Computed values

AgMg2AlSe4 in I-42m, Ag on Mg's site | HSE06 | (+1/0) CTL above the VBM 0.03 eV | (+1/0) CTL below the CBM 2.88 eV | (0/−1) CTL above the VBM 0.71 eV | (0/−1) CTL below the CBM 2.19 eV
cubic Nb₃Sn(110) slab, outermost layer a half layer of Sn, subsurface Nb | r2SCAN | surface energy 2.15 J m-2
Na2CaWF8 in Pmmm | HSE06 | maximum absolute local magnetic moment on W (atomic-sphere integration) 1.04 Bohr magnetons
Fe₂In₃GaO₉ in Cmcm, #63 | r2SCAN+U+rVV10 | magnetization M 0.00 μ_B/atom